First-principles data

formula	symmetry	case	method	remark	result
Sr3O(CO4)	I4/mcm	self-trapped electron	r²SCAN	-	polaron stabilization energy 0.38 eV; energy level below the conduction band minimum 1.20 eV; energy cost of the lattice distortion 0.82 eV; migration barrier 0.05 eV
AgZn2InTe4	I-42m	self-trapped hole (STH)	r2SCAN+rVV10	no self-trapped carrier was found	polaron stabilization energy 0.00 eV
KDyS2	R-3m	electron trapped by its own lattice distortion	r2SCAN+rVV10	no self-trapped carrier was found	polaron stabilization energy 0.00 eV
Sb2TeSe2	R3m	electron trapped by its own lattice distortion	r2SCAN+rVV10	no self-trapped carrier was found	polaron stabilization energy 0.00 eV
CuAlSeS	I2_12_12_1	self-trapped hole (STH)	r²SCAN	no self-trapped carrier was found	polaron stabilization energy 0.00 eV
SrLaAgSe2S	Cmcm	electron trapped by its own lattice distortion	r2SCAN+rVV10	no self-trapped carrier was found	polaron stabilization energy 0.00 eV
beta-platinic oxide	-	self-trapped hole (STH)	r²SCAN	no self-trapped carrier was found	polaron stabilization energy 0.00 eV
Ruddlesden-Popper distrontium titanate	I4/mmm	self-trapped hole (STH)	r²SCAN	-	polaron stabilization energy 0.52 eV; trap level above the valence band edge 1.59 eV; energy cost of the lattice distortion 1.07 eV; migration barrier 0.09 eV
CsOH·3H2O	P2_1/c	electron trapped by its own lattice distortion	r2SCAN+rVV10	no self-trapped carrier was found	polaron stabilization energy 0.00 eV
HgCdTe2	P3m1	self-trapped electron	r2SCAN+rVV10	no self-trapped carrier was found	polaron stabilization energy 0.00 eV
AgPS	Pnma	self-trapped hole (STH)	r²SCAN	no self-trapped carrier was found	polaron stabilization energy 0.00 eV
Ag2GaAlTe4	I-4	self-trapped hole (STH)	r2SCAN+rVV10	no self-trapped carrier was found	polaron stabilization energy 0.00 eV
skutterudite Co2Ge3S3	R-3	self-trapped hole (STH)	r²SCAN	no self-trapped carrier was found	polaron stabilization energy 0.00 eV
La3Ga5SnO14	P321	self-trapped hole	r²SCAN	By its imaginary polar vibration the perfect crystal would distort at 0 K, and these numbers are for the undistorted form	polaron stabilization energy 0.78 eV; trap level above the valence band edge 2.13 eV; energy cost of the lattice distortion 1.30 eV; migration barrier 0.33 eV
Cu6SnWSe8	F-43m	electron trapped by its own lattice distortion	r²SCAN	no self-trapped carrier was found	polaron stabilization energy 0.00 eV
Ba2MgC6O6N6	R-3	self-trapped electron	r²SCAN	-	polaron stabilization energy 0.45 eV; energy level below the conduction band minimum 1.15 eV; energy cost of the lattice distortion 0.70 eV
CuGaTeS	Cc	electron trapped by its own lattice distortion	r²SCAN	no self-trapped carrier was found	polaron stabilization energy 0.00 eV
K2Na4Be2O5	P4_2/mnm	electron trapped by its own lattice distortion	r²SCAN	no self-trapped carrier was found	polaron stabilization energy 0.00 eV
KNaSmTaO5	P4/nmm	self-trapped hole	r²SCAN	-	polaron stabilization energy 0.81 eV; trap level above the valence band edge 2.63 eV; energy cost of the lattice distortion 1.82 eV
Sr2NbN3	C2/c	self-trapped electron	r²SCAN	-	polaron stabilization energy 0.20 eV; energy level below the conduction band minimum 0.60 eV; energy cost of the lattice distortion 0.40 eV
NaPr(SeO4)2	P-1	self-trapped hole (STH)	r²SCAN	-	polaron stabilization energy 0.90 eV; trap level above the valence band edge 2.22 eV; energy cost of the lattice distortion 1.32 eV
strontium titanium trioxide	R-3c	self-trapped hole (STH)	r²SCAN	By its imaginary polar vibration the perfect crystal would distort at 0 K, and these numbers are for the undistorted form	polaron stabilization energy 0.20 eV; trap level above the valence band edge 0.98 eV; energy cost of the lattice distortion 0.78 eV; migration barrier 0.15 eV
GeAs2-type silicon diphosphide	-	self-trapped hole (STH)	r2SCAN+rVV10	no self-trapped carrier was found	polaron stabilization energy 0.00 eV
RbNa2TmF6	R3	electron trapped by its own lattice distortion	r²SCAN	no self-trapped carrier was found	polaron stabilization energy 0.00 eV